Simulation summary

crystal  symmetry  system  functional  remark  result
LaPt2Ge2  I4/mmm, #139  -  GGA-PBEsol  -  cell volume per atom 19 A^3/atom
NASICON-type NaHf2(AsO4)3  -  Na vacancy defect  r²SCAN with HSE06 band edges  further charges may be stable  unpaired electron number in the q = 0 state 1; unpaired electron number in the q = -1 state 0.00